Calculated properties

[BEEF-vdW] tetragonal CaCu₂SiSe₄ in I4̄2m: unit cell volume (16 atoms) = 388.6 Å³
[PBEsol+U] rhombohedral HgZnTe₂ in R3m: unit cell volume (hexagonal axes) = 372.1 Å³, number of formula units Z = 3
[HSE06] Hf3Ru6In2Ga in Immm: unit cell volume (Z = 2) = 384.9 Å³, volume per atom = 16.04 Å³
[HSE06] α-silver orthovanadate: unit cell volume (32 atoms) = 493.1 Å³
[HSEsol] cubic nickel(II) chromite: unit cell volume = 556.6 Å³, number of atoms in the cell = 56
[PBE] rutile-type silicon(IV) oxide: unit cell volume (6 atoms) = 48.87 Å³, volume per atom = 8.145 Å³
[MACE-MPA-0+D3(BJ) (machine-learned potential)] monoclinic Bi₂Sb₂Se₃TeS₂ in Pm: unit cell volume (10 atoms) = 276.2 Å³, volume per atom = 27.62 Å³
[SCAN] hexagonal Ru₂W₃C₂N₃ in P6̄m2: unit cell volume (10 atoms) = 101.2 Å³
[revPBE] ceria (cerium(IV) oxide) in Fm3̄m: unit cell volume (12 atoms) = 166.4 Å³
[PBE] trigonal LaAl₂Pb₂ in P3̄m1: unit cell volume (5 atoms) = 145.1 Å³
[PET-OMat-S (machine-learned potential)] ZrTiSi2 in P21/m: unit cell volume = 131.4 Å³, number of formula units Z = 2
[HSE06] tetragonal Li₂ZnSiTe₄ in I4̄2m: unit cell volume (16 atoms) = 462.3 Å³
[optB86b-vdW] tetragonal cobalt monotelluride in I4̄m2: unit cell volume = 89.04 Å³, number of formula units Z = 2
[PET-OMat-S (machine-learned potential)] Fe4SeTe3 in Fmm2: unit cell volume = 701.2 Å³, number of formula units Z = 4, volume per atom = 21.91 Å³
[r²SCAN+rVV10] orthorhombic K₂Pd₃Te₄ in Fmmm: unit cell volume (36 atoms) = 1051 Å³
[r²SCAN+D3(BJ)] monoclinic ScBi₂SbSe₂Te₄ in Pm: unit cell volume (10 atoms) = 315.4 Å³
[PET-MAD-S 1.6 (machine-learned potential)] monoclinic Cu₄Cd₂Si₂TeSe₇ in Cm: unit cell volume (32 atoms) = 752.3 Å³
[SevenNet-l3i5 (machine-learned potential)] trigonal Y₂HfN₃ in P3̄m1: unit cell volume = 81.28 Å³, number of formula units Z = 1
[r²SCAN+rVV10] cubic Ba₃GeO in Im3̄: unit cell volume (Z = 8) = 1223 Å³, volume per atom = 30.57 Å³
[r²SCANh] orthorhombic Ti₄Ta₂O₁₃ in Ima2: unit cell volume = 739.5 Å³, number of atoms in the cell = 76
[PET-OMat-S (machine-learned potential)] Ba2SbTaO6 in P4/mmm: unit cell volume = 155.7 Å³, number of formula units Z = 1, volume per atom = 15.57 Å³
[HSE06] tetragonal Zn₂Cd₂S₂TeSe in P4/mmm: unit cell volume = 170.8 Å³, number of atoms in the cell = 8
[GFN1-xTB (tight binding)] trigonal NbMoS₃Se in P3m1 (remark: doubtful: it relaxed to a cell whose proportions differ from the given one's by over 8%): unit cell volume = 103.8 Å³, number of formula units Z = 1
[r²SCAN+rVV10] orthorhombic Ac₂O₂Te in Amm2: unit cell volume = 261.7 Å³, number of formula units Z = 2, volume per atom = 26.17 Å³
[r²SCAN+D3(BJ)] Al3BN2P2 in P3m1: unit cell volume = 103.8 Å³, number of atoms in the cell = 8
[rev-vdW-DF2] trigonal ScGe₂SbSe₅ in P3m1: unit cell volume (Z = 1) = 217.1 Å³
[rev-vdW-DF2] rhombohedral Ti₂PSe₂ in R3̄m: unit cell volume (hexagonal axes) = 283.1 Å³, number of atoms in the cell = 15
[MACE-MPA-0 (machine-learned potential)] YPtSiGe in Cm: unit cell volume = 616.4 Å³, number of atoms in the cell = 32
[PBEsol] tetragonal Sc₂Sn in P4/nmm: unit cell volume = 138.2 Å³, number of formula units Z = 2
[r2SCAN] tetragonal CuPN₂ in I4̄m2: unit cell volume (Z = 2) = 84.64 Å³
[r2SCAN] orthorhombic aluminium oxide in Pna2₁: unit cell volume (40 atoms) = 359.2 Å³
[HSE06] orthorhombic Sc₃HfN₄ in Cmmm: unit cell volume = 181.3 Å³, number of atoms in the cell = 16, volume per atom = 11.33 Å³